## rhombohedral K4MgBr6 [R-3c, No. 167], temperature: 300 K
r2SCAN+rVV10 results
median mean free path Λ of thermal energy carriers: 8.9 nm
median group speed of heat-conducting phonon modes: 1.7 km s⁻¹
median phonon scattering time for heat-carrying modes: 4.3 ps

## K2SrP4O12 [I-4], at 600 K
r2SCAN results
median mean free path Λ of thermal energy carriers: 4.1 nm
median group speed of heat-conducting phonon modes: 2.6 km s⁻¹
median phonon scattering time for heat-carrying modes: 1.4 ps

## cubic Na8SnSb4 [Fd-3m, No. 227], temperature: 300 K
r2SCAN+rVV10 results
median mean free path Λ of thermal energy carriers: 29 nm
median group speed of heat-conducting phonon modes: 1.6 km s⁻¹
median phonon scattering time for heat-carrying modes: 14 ps

## monoclinic YMoN3 [P2_1/m, No. 11], temperature: 600 K
r2SCAN results
median mean free path Λ of thermal energy carriers: 25 nm
median group speed of heat-conducting phonon modes: 3.2 km s⁻¹
median phonon scattering time for heat-carrying modes: 6.9 ps

## pyrochlore In2Si2O7, temperature: 600 K
r2SCAN results
median mean free path Λ of thermal energy carriers: 0.86 nm
median group speed of heat-conducting phonon modes: 2.9 km s⁻¹
median phonon scattering time for heat-carrying modes: 0.37 ps

## rhombohedral BaSr7MnTi7O24 [R3m, No. 160], temperature: 300 K
r2SCAN+U results
median mean free path Λ of thermal energy carriers: 2.3 nm
median group speed of heat-conducting phonon modes: 3.4 km s⁻¹
median phonon scattering time for heat-carrying modes: 0.71 ps

## α-Mg2V2O7, temperature: 300 K
r2SCAN results
median mean free path Λ of thermal energy carriers: 52 nm
median group speed of heat-conducting phonon modes: 3.8 km s⁻¹
median phonon scattering time for heat-carrying modes: 10 ps

## monoclinic BaBiAlO4 [P2_1/m, No. 11], temperature: 300 K
r2SCAN results
median mean free path Λ of thermal energy carriers: 7.6 nm
median group speed of heat-conducting phonon modes: 1.7 km s⁻¹
median phonon scattering time for heat-carrying modes: 4.7 ps

## tetragonal CaLa2Te4 [I-42d, No. 122], temperature: 300 K
r2SCAN+rVV10 results
median mean free path Λ of thermal energy carriers: 9.0 nm
median group speed of heat-conducting phonon modes: 1.8 km s⁻¹
median phonon scattering time for heat-carrying modes: 5.1 ps

## monoclinic Sc3AsTe3 [P2_1/m, No. 11], temperature: 600 K
r2SCAN+rVV10 results
median mean free path Λ of thermal energy carriers: 20 nm
median group speed of heat-conducting phonon modes: 1.8 km s⁻¹
median phonon scattering time for heat-carrying modes: 11 ps

## rhombohedral PdGeF6 [R-3, No. 148], temperature: 600 K
r2SCAN results
median mean free path Λ of thermal energy carriers: 18 nm
median group speed of heat-conducting phonon modes: 3.1 km s⁻¹
median phonon scattering time for heat-carrying modes: 5.9 ps

## cubic MoO2 [Fm-3m, No. 225], temperature: 600 K
r2SCAN+U results
median mean free path Λ of thermal energy carriers: 21 nm
median group speed of heat-conducting phonon modes: 5.0 km s⁻¹
median phonon scattering time for heat-carrying modes: 4.3 ps

## orthorhombic YMnO3 [Pnma, No. 62], temperature: 300 K
r2SCAN+U results
median mean free path Λ of thermal energy carriers: 26 nm
median group speed of heat-conducting phonon modes: 3.4 km s⁻¹
median phonon scattering time for heat-carrying modes: 6.5 ps

## tetragonal Nd2O2Te [I4/mmm, No. 139], temperature: 600 K
r2SCAN results
median mean free path Λ of thermal energy carriers: 5.4 nm
median group speed of heat-conducting phonon modes: 2.3 km s⁻¹
median phonon scattering time for heat-carrying modes: 3.0 ps

## post-perovskite CaRuO3, temperature: 600 K
r2SCAN results
median mean free path Λ of thermal energy carriers: 10 nm
median group speed of heat-conducting phonon modes: 3.6 km s⁻¹
median phonon scattering time for heat-carrying modes: 2.7 ps

## NbPtGa [F-43m], at 300 K
r2SCAN results
median mean free path Λ of thermal energy carriers: 80 nm
median group speed of heat-conducting phonon modes: 2.4 km s⁻¹
median phonon scattering time for heat-carrying modes: 25 ps